DFT results

Formula & Symmetry & System & Method & Result \\
\hline
CaMgAgLa & F-43m & - & SOGGA & lowest optical phonon at the zone centre (negative if imaginary) 72.28 cm⁻¹ \\
CuPt$_{2}$Si & P4/mmm, no. 123 & - & GGA-PBEsol & lowest optical phonon at the zone centre (negative if imaginary) 53.17 cm⁻¹; resistivity from phonons at 300 K (in the basal plane) 17.93 μΩ cm; resistivity from phonons at 300 K (along c) 14.09 μΩ cm; electron-phonon coupling constant λ 0.567; electrons' mean free path at 300 K 7.740 nm \\
CuAg$_{2}$Pt & Cmmm, no. 65 & - & PET-OMat-S (machine-learned potential) & lowest optical phonon at the zone centre (negative if imaginary) 50.66 cm⁻¹ \\
Cu2TeBr6 & R-3 & - & r2SCAN+D3(BJ) & lowest optical phonon at the zone centre (negative if imaginary) 44.98 cm⁻¹ \\
Ba3NAs & P63/mmc & - & PET-OMAD-S+D3(BJ) (machine-learned potential) & lowest optical phonon at the zone centre (negative if imaginary) -26.88 cm⁻¹ \\
Zn$_{3}$Ru$_{6}$TaZr$_{2}$ & Cmmm, no. 65 & - & r2SCAN meta-GGA & lowest optical phonon at the zone centre (negative if imaginary) 83.15 cm⁻¹ \\
orthorhombic NiGe & Pnma, no. 62 & -3% biaxial strain in the (001) plane & HSE06 hybrid DFT & lowest optical phonon at the zone centre (negative if imaginary) 108.2 cm⁻¹ \\
HfS & I41md & - & AM05 & lowest optical phonon at the zone centre (negative if imaginary) 125.5 cm⁻¹ \\
monoclinic Li₂YLuSeS₃ & Pm & - & r2SCAN meta-GGA & lowest optical phonon at the zone centre (negative if imaginary) 68.69 cm⁻¹; mean electronic relative permittivity 5.537; long-wavelength refractive index (mean over directions) 2.353 \\
InGeGaTe3 & I4mm & - & DFT-LDA & lowest optical phonon at the zone centre (negative if imaginary) -37.77 cm⁻¹ \\
Zr$_{3}$Mg & I4/mmm, no. 139 & +1.5% biaxial strain in the (001) plane & BEEF-vdW & lowest optical phonon at the zone centre (negative if imaginary) 111.8 cm⁻¹ \\
Ca6ZrSe8 & Fm-3m & - & HSE06 hybrid DFT & lowest optical phonon at the zone centre (negative if imaginary) 76.53 cm⁻¹ \\